Calculated properties

Co2Fe6NiPt3 in Amm2, #38 by PBEsol -> first-shell Fe bond distance (max.) 2.850 Å